DFT results

r2SCAN meta-GGA gives Pb in Cu a slope of the stacking-fault energy of -6.24 mJ/m² per at.%, a stacking-fault energy of the pure metal of 51.1 mJ/m² and a volume added per dissolved atom of 14.3 Å³.